CuCo₄Y in P6̄m2
functional: r2SCAN
unit cell volume (6 atoms): 82.56 Å³

CaB2F8 in C2/m
functional: r2SCAN+rVV10
unit cell volume (22 atoms): 254.1 Å³
volume per atom: 11.55 Å³

Tm₁₉S₂₄ in C2/m
functional: r2SCAN
unit cell volume (86 atoms): 1914 Å³

Fe2SnSi in P-6m2
functional: PBEsol
unit cell volume (12 atoms): 175.8 Å³

GaLaSe₂ in Pm
functional: r2SCAN+rVV10
unit cell volume (4 atoms): 98.36 Å³

ordered Mg₀.₇₅Zn₀.₂₅Au in P4/mmm
functional: PET-MAD-S 1.6 (machine-learned potential)
unit cell volume: 137.0 Å³
number of atoms in the cell: 8
volume per atom: 17.13 Å³

SnNi₃ in Fm3̄m
functional: PBE
unit cell volume (Z = 4): 209.4 Å³

Cd₁₂Ge₁₇B₈O₅₈ in P4̄
functional: vdW-DF-cx
unit cell volume: 1057 Å³
number of atoms in the cell: 95
volume per atom: 11.13 Å³

Ce2Co2In in P4/mbm
functional: r2SCAN
unit cell volume (Z = 2): 201.3 Å³

LiGe3SbTe5 in Cm
functional: r2SCAN
unit cell volume (Z = 2): 564.0 Å³

La2Cr2CSi2 in I4/mmm
functional: PBEsol
unit cell volume (Z = 2): 248.9 Å³

Mg3Rh2In2 in R-3m
functional: r2SCAN
unit cell volume (hexagonal axes): 385.4 Å³
number of atoms in the cell: 21
volume per atom: 18.35 Å³

B32 GaLi
functional: optB86b-vdW
unit cell volume: 239.7 Å³
number of atoms in the cell: 16

PdCl₄ in I4₁md
functional: PET-MAD-S 1.6 (machine-learned potential)
unit cell volume: 454.7 Å³
number of atoms in the cell: 20
volume per atom: 22.74 Å³

Sc₂C₃N₆ in R3̄c
functional: HSE06
unit cell volume (hexagonal axes, 66 atoms): 894.3 Å³

Ti₂PbBaO₆ in Cm
functional: r2SCAN
unit cell volume: 255.5 Å³
number of atoms in the cell: 20